DFT results

Q: What does HSE06 give for C10H13Cl3CoN4 (Cc)?
A: The calculated smallest direct band-gap energy Eg,dir is 3.79 eV.

Q: What does r2SCAN+rVV10 give for Rb2LiGeBr5 (Cmc21)?
A: The calculated smallest direct band-gap energy Eg,dir is 2.95 eV.

Task: estimate the HSE06 result for RbCr2Cl6 (P-31m).
Answer: calculated smallest direct band-gap energy Eg,dir 0.58 eV

Task: estimate the HSE06 result for Li4PbFeO6 (lithium lead iron oxide) (C2).
Answer: calculated smallest direct band-gap energy Eg,dir 1.83 eV and calculated electronic band gap Eg with SOC included 1.70 eV

Q: What does HSE06 give for CrVO3 (chromium vanadium oxide) (P1)?
A: The calculated smallest direct band-gap energy Eg,dir is 2.47 eV.

Task: estimate the HSE06 result for C30H34N8O8 (P-1).
Answer: calculated smallest direct band-gap energy Eg,dir 3.53 eV and calculated electronic band gap Eg with SOC included 3.52 eV

Task: estimate the HSE06 result for KAcGe (potassium actinium germanide) (Pnma).
Answer: calculated smallest direct band-gap energy Eg,dir 0.66 eV and calculated electronic band gap Eg with SOC included 0.65 eV

Q: What does HSEsol give for CdAlSbTe (R3m)?
A: The calculated smallest direct band-gap energy Eg,dir is 1.71 eV, the calculated electronic band gap Eg with SOC included is 1.45 eV, the density ρ is 5.18 g/cc and the energy above the convex hull of competing phases is 22 meV/atom.